Computed values

## aurostibite (gold diantimonide)
anisotropic Eliashberg theory in PBEsol, with spin-orbit coupling results
superconducting temperature by anisotropic Eliashberg theory, with spin-orbit coupling: 0.4 K